DFT (PBEsol) run on Ta2ZrN3 (P63/mmc) finished: unit cell volume (12 atoms) = 133.0 Å³, volume per atom = 11.08 Å³
r2SCAN+U run on Rb2NaPuO4 (No. 10) finished: cell volume = 136.6 Å³, number of formula units Z = 1, volume per atom = 17.07 Å³
DFT (PBEsol) run on Nb5CrMn4 (No. 123) finished: unit-cell volume = 139.9 Å³, number of formula units Z = 1, volume per atom = 13.99 Å³
HSE06+D3 run on Sb2AsS2 (C2/m) finished: volume of the conventional unit cell (20 atoms) = 450.0 Å³, volume per atom = 22.50 Å³
DFT (r2SCAN) run on keatite SiO2 finished: unit cell volume = 489.6 Å³, number of formula units Z = 12, volume per atom = 13.60 Å³
DFT-LDA run on cubic ScN finished: conventional cell volume = 87.18 Å³, number of formula units Z = 4
PET-OMat-S (machine-learned potential) run on AgNiIn (I4mm) finished: volume of the unit cell (Z = 2) = 99.50 Å³, volume per atom = 16.58 Å³
r2SCAN+rVV10 run on Cu8Zn3 (No. 12) finished: unit cell volume = 259.6 Å³, number of atoms in the cell = 22
DFT (r2SCAN) run on MgTa2O6 (No. 150) finished: conventional cell volume = 310.5 Å³, number of formula units Z = 3
SCAN run on Ge-I finished: unit cell volume (8 atoms) = 182.2 Å³
DFT (r2SCAN) run on Ni6BBi2 (Fm-3m) finished: unit cell volume = 469.1 Å³, number of atoms in the cell = 36
DFT (r2SCAN) run on Ti6C3S2 (No. 12) finished: volume of the unit cell = 290.3 Å³, number of atoms in the cell = 22
PET-OMat-S (machine-learned potential) run on InGa2NAs2 (No. 1) finished: volume of the conventional unit cell (6 atoms) = 123.8 Å³
DFT (PBEsol) run on cubic CsPbCl3 finished: unit-cell volume = 176.4 Å³, number of formula units Z = 1
DFT (r2SCAN) run on Ni2CuZn (I-4m2) finished: cell volume = 89.76 Å³, number of atoms in the cell = 8, volume per atom = 11.22 Å³
DFT (PBEsol) run on PrAg7O12 (Im-3) finished: unit cell volume = 476.4 Å³, number of formula units Z = 2